compound & space group & theory & result \\
\hline
BaNi2In & R-3m & DFT (r2SCAN) & Ba-5d N(EF) per eV per Ba atom 0.32; Ni-3d N(EF) per eV per Ni atom 0.61; In-5s N(EF) per eV per In atom 0.029; In-5p N(EF) per eV per In atom 0.51 \\
ScPt7Ge2 & I4/mmm & DFT (r2SCAN) & Sc-3d N(EF) per eV per Sc atom 0.15; Pt-5d N(EF) per eV per Pt atom 0.22; Ge-4s N(EF) per eV per Ge atom 0.044; Ge-4p N(EF) per eV per Ge atom 0.20 \\
ScZrSnC & P63mc, #186 & DFT (r2SCAN) & Sc-3d N(EF) per eV per Sc atom 0.32; Zr-4d N(EF) per eV per Zr atom 0.44; Sn-5s N(EF) per eV per Sn atom 0.018; Sn-5p N(EF) per eV per Sn atom 0.13; C-2p N(EF) per eV per C atom 0.041 \\
Ta2Cr3Ge & P63/mmc, #194 & DFT (r2SCAN) & Ta-5d N(EF) per eV per Ta atom 0.30; Cr-3d N(EF) per eV per Cr atom 0.35; Ge-4s N(EF) per eV per Ge atom 0.005; Ge-4p N(EF) per eV per Ge atom 0.078 \\